{"compound": "Ca2OsIO6", "space_group": "C2/m", "method": "r2SCAN shifted to the HSE06 gap", "calculated onset energy in excess of the band gap E_g [eV]": 0.19, "lowest photon energy with direct absorption coefficient α_dir ≥ 10 μm⁻¹ [eV]": 1.85, "direct absorption coefficient at 589 nm [per μm]": 18, "η_max of an ideal 0.5 μm thick solar cell (direct transitions only) [%]": 24.2}
{"compound": "C₂₀H₂₂CdN₈O₆", "space_group": "P1̄", "method": "r2SCAN+rVV10 shifted to the HSE06 gap", "calculated onset energy in excess of the band gap E_g [eV]": 0.08, "lowest photon energy with direct absorption coefficient α_dir ≥ 10 μm⁻¹ [eV]": 2.92, "direct absorption coefficient at 589 nm [per μm]": 0.00, "η_max of an ideal 0.5 μm thick solar cell (direct transitions only) [%]": 4.9}
{"compound": "Ca₃SbAs", "space_group": "Pmmn", "method": "r2SCAN+rVV10 shifted to the HSE06 gap", "calculated onset energy in excess of the band gap E_g [eV]": 0.48, "lowest photon energy with direct absorption coefficient α_dir ≥ 10 μm⁻¹ [eV]": 2.17, "direct absorption coefficient at 589 nm [per μm]": 6.6, "η_max of an ideal 0.5 μm thick solar cell (direct transitions only) [%]": 18.6}
{"compound": "SrYCuS₃", "space_group": "Cmcm", "method": "r2SCAN shifted to the HSE06 gap", "calculated onset energy in excess of the band gap E_g [eV]": 0.67, "lowest photon energy with direct absorption coefficient α_dir ≥ 10 μm⁻¹ [eV]": 3.98, "direct absorption coefficient at 589 nm [per μm]": 0.00, "η_max of an ideal 0.5 μm thick solar cell (direct transitions only) [%]": 4.8}
{"compound": "Tl₃Cu₃V₂S₈", "space_group": "C2", "method": "r2SCAN shifted to the HSE06 gap", "calculated onset energy in excess of the band gap E_g [eV]": 0.19, "lowest photon energy with direct absorption coefficient α_dir ≥ 10 μm⁻¹ [eV]": 2.47, "direct absorption coefficient at 589 nm [per μm]": 0.00, "η_max of an ideal 0.5 μm thick solar cell (direct transitions only) [%]": 16.3}
{"compound": "SrCaBiI", "space_group": "R-3m", "method": "r2SCAN+rVV10 shifted to the HSE06 gap", "calculated onset energy in excess of the band gap E_g [eV]": 0.10, "lowest photon energy with direct absorption coefficient α_dir ≥ 10 μm⁻¹ [eV]": 2.70, "direct absorption coefficient at 589 nm [per μm]": 0.00, "η_max of an ideal 0.5 μm thick solar cell (direct transitions only) [%]": 11.0}
{"compound": "Y₂ReO₅", "space_group": "I4/m", "method": "r2SCAN shifted to the HSE06 gap", "calculated onset energy in excess of the band gap E_g [eV]": 0.08, "lowest photon energy with direct absorption coefficient α_dir ≥ 10 μm⁻¹ [eV]": 3.76, "direct absorption coefficient at 589 nm [per μm]": 1.1, "η_max of an ideal 0.5 μm thick solar cell (direct transitions only) [%]": 17.3}
{"compound": "Y₂CuInTe₄", "space_group": "Cmcm", "method": "r2SCAN+rVV10 shifted to the HSE06 gap", "calculated onset energy in excess of the band gap E_g [eV]": 0.45, "lowest photon energy with direct absorption coefficient α_dir ≥ 10 μm⁻¹ [eV]": 2.33, "direct absorption coefficient at 589 nm [per μm]": 3.9, "η_max of an ideal 0.5 μm thick solar cell (direct transitions only) [%]": 16.6}
{"compound": "CsKPdTe₂", "space_group": "Imm2", "method": "r2SCAN+rVV10 shifted to the HSE06 gap", "calculated onset energy in excess of the band gap E_g [eV]": 1.00, "lowest photon energy with direct absorption coefficient α_dir ≥ 10 μm⁻¹ [eV]": 2.27, "direct absorption coefficient at 589 nm [per μm]": 0.33, "η_max of an ideal 0.5 μm thick solar cell (direct transitions only) [%]": 8.8}
{"compound": "NbMoO₄", "space_group": "Cmmm", "method": "r2SCAN+U shifted to the HSE06 gap", "calculated onset energy in excess of the band gap E_g [eV]": 0.95, "lowest photon energy with direct absorption coefficient α_dir ≥ 10 μm⁻¹ [eV]": 2.44, "direct absorption coefficient at 589 nm [per μm]": 1.8, "η_max of an ideal 0.5 μm thick solar cell (direct transitions only) [%]": 10.4}
{"compound": "KNaAuBi", "space_group": "P2₁/m", "method": "r2SCAN shifted to the HSE06 gap with spin–orbit coupling", "calculated onset energy in excess of the band gap E_g [eV]": 0.23, "lowest photon energy with direct absorption coefficient α_dir ≥ 10 μm⁻¹ [eV]": 1.13, "direct absorption coefficient at 589 nm [per μm]": 47, "η_max of an ideal 0.5 μm thick solar cell (direct transitions only) [%]": 19.4}
{"compound": "SrIn₂UBr₈", "space_group": "P1̄", "method": "r2SCAN+U shifted to the HSE06 gap", "calculated onset energy in excess of the band gap E_g [eV]": 0.04, "lowest photon energy with direct absorption coefficient α_dir ≥ 10 μm⁻¹ [eV]": 4.59, "direct absorption coefficient at 589 nm [per μm]": 0.00, "η_max of an ideal 0.5 μm thick solar cell (direct transitions only) [%]": 15.0}
{"compound": "ZrGeTeSe3", "space_group": "Cmc21", "method": "r2SCAN+rVV10 shifted to the HSE06 gap", "calculated onset energy in excess of the band gap E_g [eV]": 0.45, "lowest photon energy with direct absorption coefficient α_dir ≥ 10 μm⁻¹ [eV]": 2.17, "direct absorption coefficient at 589 nm [per μm]": 8.9, "η_max of an ideal 0.5 μm thick solar cell (direct transitions only) [%]": 22.1}
{"compound": "Tl₃NdAc₂Te₆", "space_group": "C2/m", "method": "r2SCAN+rVV10 shifted to the HSE06 gap", "remark": "4f levels left out", "calculated onset energy in excess of the band gap E_g [eV]": 0.93, "lowest photon energy with direct absorption coefficient α_dir ≥ 10 μm⁻¹ [eV]": 2.90, "direct absorption coefficient at 589 nm [per μm]": 0.00, "η_max of an ideal 0.5 μm thick solar cell (direct transitions only) [%]": 8.2}
{"compound": "CsHTe", "space_group": "Amm2", "method": "r2SCAN+rVV10 shifted to the HSE06 gap", "calculated onset energy in excess of the band gap E_g [eV]": 1.72, "lowest photon energy with direct absorption coefficient α_dir ≥ 10 μm⁻¹ [eV]": 3.04, "direct absorption coefficient at 589 nm [per μm]": 0.36, "η_max of an ideal 0.5 μm thick solar cell (direct transitions only) [%]": 5.6}
{"compound": "SrLaNiRuO₆", "space_group": "Pc", "method": "r2SCAN+U shifted to the HSE06 gap", "calculated onset energy in excess of the band gap E_g [eV]": 0.06, "lowest photon energy with direct absorption coefficient α_dir ≥ 10 μm⁻¹ [eV]": 2.97, "direct absorption coefficient at 589 nm [per μm]": 0.00, "η_max of an ideal 0.5 μm thick solar cell (direct transitions only) [%]": 8.3}
{"compound": "ordered BaTe₀.₇₅S₀.₂₅", "space_group": "P2/c", "method": "r2SCAN+rVV10 shifted to the HSE06 gap", "calculated onset energy in excess of the band gap E_g [eV]": 0.35, "lowest photon energy with direct absorption coefficient α_dir ≥ 10 μm⁻¹ [eV]": 2.92, "direct absorption coefficient at 589 nm [per μm]": 0.00, "η_max of an ideal 0.5 μm thick solar cell (direct transitions only) [%]": 8.5}
{"compound": "LiTl2Np3O12", "space_group": "R-3m", "method": "r2SCAN shifted to the HSE06 gap", "calculated onset energy in excess of the band gap E_g [eV]": 0.51, "lowest photon energy with direct absorption coefficient α_dir ≥ 10 μm⁻¹ [eV]": 3.22, "direct absorption coefficient at 589 nm [per μm]": 0.00, "η_max of an ideal 0.5 μm thick solar cell (direct transitions only) [%]": 3.8}
{"compound": "AgRhS2", "space_group": "P63/mmc", "method": "r2SCAN shifted to the HSE06 gap", "calculated onset energy in excess of the band gap E_g [eV]": 0.36, "lowest photon energy with direct absorption coefficient α_dir ≥ 10 μm⁻¹ [eV]": 2.18, "η_max of an ideal 0.5 μm thick solar cell (direct transitions only) [%]": 18.0}
{"compound": "CaCu₄S₃", "space_group": "Cmcm", "method": "r2SCAN shifted to the HSE06 gap", "calculated onset energy in excess of the band gap E_g [eV]": 0.42, "lowest photon energy with direct absorption coefficient α_dir ≥ 10 μm⁻¹ [eV]": 2.65, "direct absorption coefficient at 589 nm [per μm]": 6.3, "η_max of an ideal 0.5 μm thick solar cell (direct transitions only) [%]": 21.1}
{"compound": "MgPu2I6", "space_group": "C2/m", "method": "r2SCAN+rVV10 shifted to the HSE06 gap", "calculated onset energy in excess of the band gap E_g [eV]": 0.10, "lowest photon energy with direct absorption coefficient α_dir ≥ 10 μm⁻¹ [eV]": 1.21, "η_max of an ideal 0.5 μm thick solar cell (direct transitions only) [%]": 28.7}
{"compound": "LiAc₃Cr₂O₉", "space_group": "C2", "method": "r2SCAN+U shifted to the HSE06 gap", "calculated onset energy in excess of the band gap E_g [eV]": 0.05, "lowest photon energy with direct absorption coefficient α_dir ≥ 10 μm⁻¹ [eV]": 2.76, "direct absorption coefficient at 589 nm [per μm]": 0.00, "η_max of an ideal 0.5 μm thick solar cell (direct transitions only) [%]": 7.8}
{"compound": "C₃₄H₂₂N₂S₆", "space_group": "P1̄", "method": "r2SCAN+rVV10 shifted to the HSE06 gap", "calculated onset energy in excess of the band gap E_g [eV]": 0.17, "lowest photon energy with direct absorption coefficient α_dir ≥ 10 μm⁻¹ [eV]": 1.60, "η_max of an ideal 0.5 μm thick solar cell (direct transitions only) [%]": 23.8}
{"compound": "CdSb₂S₄", "space_group": "C2/m", "method": "r2SCAN+rVV10 shifted to the HSE06 gap", "calculated onset energy in excess of the band gap E_g [eV]": 0.40, "lowest photon energy with direct absorption coefficient α_dir ≥ 10 μm⁻¹ [eV]": 2.73, "direct absorption coefficient at 589 nm [per μm]": 0.00, "η_max of an ideal 0.5 μm thick solar cell (direct transitions only) [%]": 13.8}
{"compound": "MoSeS", "space_group": "P-3m1", "method": "r2SCAN+rVV10 shifted to the HSE06 gap", "calculated onset energy in excess of the band gap E_g [eV]": 0.70, "lowest photon energy with direct absorption coefficient α_dir ≥ 10 μm⁻¹ [eV]": 2.03, "direct absorption coefficient at 589 nm [per μm]": 14, "η_max of an ideal 0.5 μm thick solar cell (direct transitions only) [%]": 13.2}
{"compound": "GaAlSe₃", "space_group": "Cmc2₁", "method": "r2SCAN+rVV10 shifted to the HSE06 gap", "calculated onset energy in excess of the band gap E_g [eV]": 0.31, "lowest photon energy with direct absorption coefficient α_dir ≥ 10 μm⁻¹ [eV]": 3.61, "direct absorption coefficient at 589 nm [per μm]": 0.00, "η_max of an ideal 0.5 μm thick solar cell (direct transitions only) [%]": 5.2}
{"compound": "Ba₂GaGeP", "space_group": "P2₁/m", "method": "r2SCAN+rVV10 shifted to the HSE06 gap", "calculated onset energy in excess of the band gap E_g [eV]": 0.40, "lowest photon energy with direct absorption coefficient α_dir ≥ 10 μm⁻¹ [eV]": 0.97, "direct absorption coefficient at 589 nm [per μm]": 29, "η_max of an ideal 0.5 μm thick solar cell (direct transitions only) [%]": 6.5}
{"compound": "ordered W₀.₅Mo₀.₅Se₂", "space_group": "P3̄m1", "method": "r2SCAN+rVV10 shifted to the HSE06 gap", "calculated onset energy in excess of the band gap E_g [eV]": 0.47, "lowest photon energy with direct absorption coefficient α_dir ≥ 10 μm⁻¹ [eV]": 2.02, "direct absorption coefficient at 589 nm [per μm]": 13, "η_max of an ideal 0.5 μm thick solar cell (direct transitions only) [%]": 19.4}
{"compound": "K2NpTa3O12", "space_group": "R-3m", "method": "r2SCAN shifted to the HSE06 gap", "calculated onset energy in excess of the band gap E_g [eV]": 0.90, "lowest photon energy with direct absorption coefficient α_dir ≥ 10 μm⁻¹ [eV]": 3.86, "direct absorption coefficient at 589 nm [per μm]": 0.00, "η_max of an ideal 0.5 μm thick solar cell (direct transitions only) [%]": 1.3}
{"compound": "Y₂H₂TeSe", "space_group": "P3̄m1", "method": "r2SCAN shifted to the HSE06 gap", "calculated onset energy in excess of the band gap E_g [eV]": 0.06, "lowest photon energy with direct absorption coefficient α_dir ≥ 10 μm⁻¹ [eV]": 2.93, "direct absorption coefficient at 589 nm [per μm]": 0.00, "η_max of an ideal 0.5 μm thick solar cell (direct transitions only) [%]": 12.8}
{"compound": "Cs₂Y₂ZrSe₆", "space_group": "C2/m", "method": "r2SCAN+rVV10 shifted to the HSE06 gap", "calculated onset energy in excess of the band gap E_g [eV]": 0.64, "lowest photon energy with direct absorption coefficient α_dir ≥ 10 μm⁻¹ [eV]": 2.97, "direct absorption coefficient at 589 nm [per μm]": 0.00, "η_max of an ideal 0.5 μm thick solar cell (direct transitions only) [%]": 5.0}
{"compound": "Na2PbTeSe", "space_group": "Cmcm", "method": "r2SCAN shifted to the HSE06 gap with spin–orbit coupling", "calculated onset energy in excess of the band gap E_g [eV]": 0.57, "lowest photon energy with direct absorption coefficient α_dir ≥ 10 μm⁻¹ [eV]": 1.75, "direct absorption coefficient at 589 nm [per μm]": 31, "η_max of an ideal 0.5 μm thick solar cell (direct transitions only) [%]": 7.6}